First-principles data

[r2SCAN + SOC] cubic Ag3InZrTe4 (P-43m, no. 215): E_g (r2SCAN+SOC) = 1.54 eV
[r2SCAN+rVV10] hexagonal NaO(0001)/orthorhombic MgB7(001): work of separation = 3.67 J/m^2, shortest interatomic distance across the interface = 1.36 Å, interface dipole = -2.51 eV
[r2SCAN+rVV10] orthorhombic C2H7N4NaO2 (Pnma, no. 62): closest O–H contact distance = 0.98 Å, closest C–H contact distance = 1.09 Å, first-neighbor distance r(N–N) = 1.31 Å, closest C–N contact distance = 1.34 Å, closest Na–O contact distance = 2.40 Å
[hybrid DFT (HSE06)] LiBa2AlGe2 (Ibam): calculated E_gap = 0.00 eV
[r2SCAN with HSE06 band edges] orthorhombic BiCuPtS3 (P212121, no. 19), antisite Pt on the Bi sublattice (PtBi), in the growth that favours it most (remark: further charges may be stable): defect formation energy with E_F halfway between the VBM and CBM = 1.21 eV
[DFT (r2SCAN)] orthorhombic Hf2CuZn (Amm2, no. 38): imaginary part of the interband dielectric function at 3 eV = 7.1, imaginary part of the interband dielectric function at 5 eV = 8.9
[r2SCAN+U] monoclinic Ni3Cr(PO4)4 (Pm, no. 6): saturation magnetic polarisation J_s = 0.27 T, spin polarization at the Fermi level = 100 %
[r2SCAN+rVV10] rhombohedral LaYAsTe (R3m, no. 160): imaginary part of the interband dielectric function at 3 eV = 6.6, imaginary part of the interband dielectric function at 5 eV = 9.7